{"compound": "thallium(I) orthovanadate", "space_group": "Imm2", "system": "electrons", "method": "r²SCAN + spin-orbit coupling", "highest power factor normalised by the relaxation time at 300 K [×10¹⁰ W/(m K² s)]": 29, "highest power factor normalised by the relaxation time at 600 K [×10¹⁰ W/(m K² s)]": 42, "highest power factor normalised by the relaxation time at 900 K [×10¹⁰ W/(m K² s)]": 44}
{"compound": "monoclinic strontium carbide", "system": "holes", "method": "r²SCAN + spin-orbit coupling", "highest power factor normalised by the relaxation time at 300 K [×10¹⁰ W/(m K² s)]": 18, "highest power factor normalised by the relaxation time at 600 K [×10¹⁰ W/(m K² s)]": 28, "highest power factor normalised by the relaxation time at 900 K [×10¹⁰ W/(m K² s)]": 28}
{"compound": "Ca3TeS2", "space_group": "P-3m1", "system": "holes", "method": "HSE06 + spin-orbit coupling", "highest power factor normalised by the relaxation time at 300 K [×10¹⁰ W/(m K² s)]": 4.4, "highest power factor normalised by the relaxation time at 600 K [×10¹⁰ W/(m K² s)]": 8.6, "highest power factor normalised by the relaxation time at 900 K [×10¹⁰ W/(m K² s)]": 12}
{"compound": "AgReO4", "space_group": "I41/a", "system": "holes", "method": "HSE06 + spin-orbit coupling", "highest power factor normalised by the relaxation time at 300 K [×10¹⁰ W/(m K² s)]": 21, "highest power factor normalised by the relaxation time at 600 K [×10¹⁰ W/(m K² s)]": 22, "highest power factor normalised by the relaxation time at 900 K [×10¹⁰ W/(m K² s)]": 21}
{"compound": "NaBa2IO6", "space_group": "Fm-3m", "system": "electrons", "method": "r²SCAN + spin-orbit coupling", "highest power factor normalised by the relaxation time at 300 K [×10¹⁰ W/(m K² s)]": 2.9, "highest power factor normalised by the relaxation time at 600 K [×10¹⁰ W/(m K² s)]": 8.0, "highest power factor normalised by the relaxation time at 900 K [×10¹⁰ W/(m K² s)]": 14}
{"compound": "PbPdF4", "space_group": "I4/mcm", "system": "electrons", "method": "HSE06 + spin-orbit coupling", "maximum S²σ/τ at 300 K for abs(S) ≥ 100 μV/K [×10¹⁰ W/(m K² s)]": 4.3, "maximum S²σ/τ at 600 K for abs(S) ≥ 100 μV/K [×10¹⁰ W/(m K² s)]": 15}
{"compound": "AgMg2InSe4", "space_group": "I-42m", "system": "holes", "method": "HSE06 + spin-orbit coupling", "highest power factor normalised by the relaxation time at 300 K [×10¹⁰ W/(m K² s)]": 11, "highest power factor normalised by the relaxation time at 600 K [×10¹⁰ W/(m K² s)]": 33, "highest power factor normalised by the relaxation time at 900 K [×10¹⁰ W/(m K² s)]": 49}
{"compound": "KCuS", "space_group": "Pnma", "system": "electrons", "method": "HSE06 + spin-orbit coupling", "maximum S²σ/τ at 300 K for abs(S) ≥ 100 μV/K [×10¹⁰ W/(m K² s)]": 4.7, "maximum S²σ/τ at 600 K for abs(S) ≥ 100 μV/K [×10¹⁰ W/(m K² s)]": 17}
{"compound": "layered perovskite NaLaTiO4", "system": "electrons", "method": "HSE06 + spin-orbit coupling", "highest power factor normalised by the relaxation time at 300 K [×10¹⁰ W/(m K² s)]": 8.9, "highest power factor normalised by the relaxation time at 600 K [×10¹⁰ W/(m K² s)]": 17, "highest power factor normalised by the relaxation time at 900 K [×10¹⁰ W/(m K² s)]": 25}
{"compound": "mercuric iodate", "space_group": "P21", "system": "holes", "method": "r²SCAN + spin-orbit coupling", "highest power factor normalised by the relaxation time at 300 K [×10¹⁰ W/(m K² s)]": 5.4, "highest power factor normalised by the relaxation time at 600 K [×10¹⁰ W/(m K² s)]": 11, "highest power factor normalised by the relaxation time at 900 K [×10¹⁰ W/(m K² s)]": 16}
{"compound": "Lu2ZnO4", "space_group": "C2/m", "system": "electrons", "method": "r²SCAN + spin-orbit coupling", "highest power factor normalised by the relaxation time at 300 K [×10¹⁰ W/(m K² s)]": 2.9, "highest power factor normalised by the relaxation time at 600 K [×10¹⁰ W/(m K² s)]": 7.8, "highest power factor normalised by the relaxation time at 900 K [×10¹⁰ W/(m K² s)]": 13}
{"compound": "PdSnSe3", "space_group": "C2/m", "system": "holes", "method": "r²SCAN + spin-orbit coupling", "remark": "The undoped crystal's own electrons and holes change the coefficient by 10 μV/K or more up to 10¹⁹ per cm³ at 900 K, and the second set's often at heavier doping and lower temperature too. Those values hang on the gap, and on giving electrons and holes the same relaxation time. r2SCAN usually makes a gap too narrow", "highest power factor normalised by the relaxation time at 300 K [×10¹⁰ W/(m K² s)]": 4.5, "highest power factor normalised by the relaxation time at 600 K [×10¹⁰ W/(m K² s)]": 9.8}
{"compound": "ordered InAs0.25P0.75", "space_group": "P-43m", "system": "electrons", "method": "HSE06 + spin-orbit coupling", "highest power factor normalised by the relaxation time at 300 K [×10¹⁰ W/(m K² s)]": 1.0, "highest power factor normalised by the relaxation time at 600 K [×10¹⁰ W/(m K² s)]": 2.8, "highest power factor normalised by the relaxation time at 900 K [×10¹⁰ W/(m K² s)]": 5.1}
{"compound": "silver(III) oxide", "space_group": "Fdd2", "system": "holes", "method": "r²SCAN + spin-orbit coupling", "remark": "The undoped crystal's own electrons and holes change the coefficient by 10 μV/K or more up to 10¹⁹ per cm³ at 600 K and up to 10²⁰ at 900 K, and the second set's often at heavier doping and lower temperature too. Those values, of which some even have their sign reversed, hang on the gap, and on giving electrons and holes the same relaxation time. r2SCAN usually makes a gap too narrow. HSE06 gives these bands a gap of 1.71 eV", "highest power factor normalised by the relaxation time at 300 K [×10¹⁰ W/(m K² s)]": 15, "highest power factor normalised by the relaxation time at 600 K [×10¹⁰ W/(m K² s)]": 22, "highest power factor normalised by the relaxation time at 900 K [×10¹⁰ W/(m K² s)]": 21}
{"compound": "TlC3H2Se", "space_group": "P-1", "system": "holes", "method": "r²SCAN + spin-orbit coupling", "highest power factor normalised by the relaxation time at 300 K [×10¹⁰ W/(m K² s)]": 13, "highest power factor normalised by the relaxation time at 600 K [×10¹⁰ W/(m K² s)]": 27, "highest power factor normalised by the relaxation time at 900 K [×10¹⁰ W/(m K² s)]": 36}
{"compound": "palmierite-type barium orthovanadate", "system": "electrons", "method": "r²SCAN + spin-orbit coupling", "highest power factor normalised by the relaxation time at 300 K [×10¹⁰ W/(m K² s)]": 15, "highest power factor normalised by the relaxation time at 600 K [×10¹⁰ W/(m K² s)]": 19, "highest power factor normalised by the relaxation time at 900 K [×10¹⁰ W/(m K² s)]": 18}
{"compound": "Na2ZnS2", "space_group": "Ibam", "system": "holes", "method": "r²SCAN + spin-orbit coupling", "highest power factor normalised by the relaxation time at 300 K [×10¹⁰ W/(m K² s)]": 13, "highest power factor normalised by the relaxation time at 600 K [×10¹⁰ W/(m K² s)]": 29, "highest power factor normalised by the relaxation time at 900 K [×10¹⁰ W/(m K² s)]": 35}
{"compound": "tin tungstate", "space_group": "Pnna", "system": "holes", "method": "r²SCAN + spin-orbit coupling", "remark": "The undoped crystal's own electrons and holes change the coefficient by 10 μV/K or more up to 10¹⁸ per cm³ at 900 K, and the second set's often at heavier doping and lower temperature too. Those values hang on the gap, and on giving electrons and holes the same relaxation time. r2SCAN usually makes a gap too narrow. HSE06 gives these bands a gap of 2.05 eV", "highest power factor normalised by the relaxation time at 300 K [×10¹⁰ W/(m K² s)]": 16, "highest power factor normalised by the relaxation time at 600 K [×10¹⁰ W/(m K² s)]": 32, "highest power factor normalised by the relaxation time at 900 K [×10¹⁰ W/(m K² s)]": 39}
{"compound": "norsethite barium magnesium carbonate", "space_group": "R-3c", "system": "electrons", "method": "HSE06 + spin-orbit coupling", "highest power factor normalised by the relaxation time at 300 K [×10¹⁰ W/(m K² s)]": 6.7, "highest power factor normalised by the relaxation time at 600 K [×10¹⁰ W/(m K² s)]": 20, "highest power factor normalised by the relaxation time at 900 K [×10¹⁰ W/(m K² s)]": 34}
{"compound": "rock salt magnesium sulfide", "space_group": "Fm-3m", "system": "holes", "method": "HSE06 + spin-orbit coupling", "highest power factor normalised by the relaxation time at 300 K [×10¹⁰ W/(m K² s)]": 23, "highest power factor normalised by the relaxation time at 600 K [×10¹⁰ W/(m K² s)]": 64, "highest power factor normalised by the relaxation time at 900 K [×10¹⁰ W/(m K² s)]": 110}
{"compound": "Sc2GeO5", "space_group": "C2/c", "system": "electrons", "method": "r²SCAN + spin-orbit coupling", "highest power factor normalised by the relaxation time at 600 K [×10¹⁰ W/(m K² s)]": 10, "highest power factor normalised by the relaxation time at 900 K [×10¹⁰ W/(m K² s)]": 12}
{"compound": "Mg2OSe", "space_group": "Pmmn", "system": "electrons", "method": "r²SCAN + spin-orbit coupling", "highest power factor normalised by the relaxation time at 300 K [×10¹⁰ W/(m K² s)]": 7.3, "highest power factor normalised by the relaxation time at 600 K [×10¹⁰ W/(m K² s)]": 26, "highest power factor normalised by the relaxation time at 900 K [×10¹⁰ W/(m K² s)]": 51}
{"compound": "double perovskite barium lutetium tantalate", "system": "electrons", "method": "r²SCAN + spin-orbit coupling", "highest power factor normalised by the relaxation time at 300 K [×10¹⁰ W/(m K² s)]": 18, "highest power factor normalised by the relaxation time at 600 K [×10¹⁰ W/(m K² s)]": 52, "highest power factor normalised by the relaxation time at 900 K [×10¹⁰ W/(m K² s)]": 85}
{"compound": "Au2SnS3", "space_group": "Cmc21", "system": "holes", "method": "HSE06 + spin-orbit coupling", "highest power factor normalised by the relaxation time at 300 K [×10¹⁰ W/(m K² s)]": 3.9, "highest power factor normalised by the relaxation time at 600 K [×10¹⁰ W/(m K² s)]": 11, "highest power factor normalised by the relaxation time at 900 K [×10¹⁰ W/(m K² s)]": 18}
{"compound": "BaSiTe3", "space_group": "P-1", "system": "electrons", "method": "HSE06 + spin-orbit coupling", "highest power factor normalised by the relaxation time at 300 K [×10¹⁰ W/(m K² s)]": 14, "highest power factor normalised by the relaxation time at 600 K [×10¹⁰ W/(m K² s)]": 29, "highest power factor normalised by the relaxation time at 900 K [×10¹⁰ W/(m K² s)]": 40}
{"compound": "Ta2PtSe7", "space_group": "C2/m", "system": "holes", "method": "r²SCAN + spin-orbit coupling", "remark": "The undoped crystal's own electrons and holes change the coefficient by 10 μV/K or more up to 10²⁰ per cm³ at 300 K, up to 10²¹ at 600 K and up to 10²¹ at 900 K, and the second set's often at heavier doping and lower temperature too. Those values, of which some even have their sign reversed, hang on the overlap, and on giving electrons and holes the same relaxation time. r2SCAN can close a real gap. HSE06 gives these bands no gap", "highest power factor normalised by the relaxation time at 300 K [×10¹⁰ W/(m K² s)]": 1.2, "highest power factor normalised by the relaxation time at 600 K [×10¹⁰ W/(m K² s)]": 2.8, "highest power factor normalised by the relaxation time at 900 K [×10¹⁰ W/(m K² s)]": 3.8}
{"compound": "TiPtSi", "space_group": "Pnma", "system": "electrons", "method": "r²SCAN + spin-orbit coupling", "remark": "The undoped crystal's own electrons and holes change the coefficient by 10 μV/K or more up to 10²⁰ per cm³ at 300 K, up to 10²¹ at 600 K and up to 10²¹ at 900 K, and the second set's often at heavier doping and lower temperature too. Those values, of which some even have their sign reversed, hang on the overlap, and on giving electrons and holes the same relaxation time. HSE06 gives these bands no gap", "highest power factor normalised by the relaxation time at 300 K [×10¹⁰ W/(m K² s)]": 4.7, "highest power factor normalised by the relaxation time at 600 K [×10¹⁰ W/(m K² s)]": 7.9, "highest power factor normalised by the relaxation time at 900 K [×10¹⁰ W/(m K² s)]": 5.2}
{"compound": "ordered HgSn0.5Si0.5P2", "space_group": "I-4", "system": "electrons", "method": "r²SCAN + spin-orbit coupling", "remark": "The undoped crystal's own electrons and holes change the coefficient by 10 μV/K or more up to 10¹⁸ per cm³ at 900 K, and the second set's often at heavier doping and lower temperature too. Those values hang on the gap, and on giving electrons and holes the same relaxation time. r2SCAN usually makes a gap too narrow. HSE06 gives these bands a gap of 1.17 eV", "highest power factor normalised by the relaxation time at 300 K [×10¹⁰ W/(m K² s)]": 4.2, "highest power factor normalised by the relaxation time at 600 K [×10¹⁰ W/(m K² s)]": 16, "highest power factor normalised by the relaxation time at 900 K [×10¹⁰ W/(m K² s)]": 34}
{"compound": "Ta2Co2AlSb", "space_group": "I-42d", "system": "electrons", "method": "r²SCAN + spin-orbit coupling", "remark": "The undoped crystal's own electrons and holes change the coefficient by 10 μV/K or more up to 10¹⁸ per cm³ at 900 K, and the second set's often at heavier doping and lower temperature too. Those values hang on the gap, and on giving electrons and holes the same relaxation time. HSE06 gives these bands a gap of 1.31 eV", "highest power factor normalised by the relaxation time at 300 K [×10¹⁰ W/(m K² s)]": 12, "highest power factor normalised by the relaxation time at 600 K [×10¹⁰ W/(m K² s)]": 35, "highest power factor normalised by the relaxation time at 900 K [×10¹⁰ W/(m K² s)]": 62}
{"compound": "CuGePS", "space_group": "R3m", "system": "holes", "method": "HSE06 + spin-orbit coupling", "highest power factor normalised by the relaxation time at 300 K [×10¹⁰ W/(m K² s)]": 9.5, "highest power factor normalised by the relaxation time at 600 K [×10¹⁰ W/(m K² s)]": 24, "highest power factor normalised by the relaxation time at 900 K [×10¹⁰ W/(m K² s)]": 42}
{"compound": "BaMoON2", "space_group": "C2221", "system": "holes", "method": "r²SCAN + spin-orbit coupling", "remark": "The undoped crystal's own electrons and holes change the coefficient by 10 μV/K or more up to 10¹⁸ per cm³ at 900 K, and the second set's often at heavier doping and lower temperature too. Those values hang on the gap, and on giving electrons and holes the same relaxation time. r2SCAN usually makes a gap too narrow. HSE06 gives these bands a gap of 1.85 eV", "highest power factor normalised by the relaxation time at 300 K [×10¹⁰ W/(m K² s)]": 12, "highest power factor normalised by the relaxation time at 600 K [×10¹⁰ W/(m K² s)]": 20, "highest power factor normalised by the relaxation time at 900 K [×10¹⁰ W/(m K² s)]": 24}
{"compound": "CaAlSiH", "space_group": "P3m1", "system": "holes", "method": "HSE06 + spin-orbit coupling", "maximum S²σ/τ at 300 K for abs(S) ≥ 100 μV/K [×10¹⁰ W/(m K² s)]": 2.8, "maximum S²σ/τ at 600 K for abs(S) ≥ 100 μV/K [×10¹⁰ W/(m K² s)]": 12}